ZrMo2B4 in Immm was studied in r2SCAN, where its cell volume V (14 atoms) equals 143.5 Å³ and its volume per atom equals 10.25 Å³. Within r²SCAN+rVV10, Cu2ZnSiS4 in I-42m is found to have a cell volume V (Z = 4) of 565.8 Å³.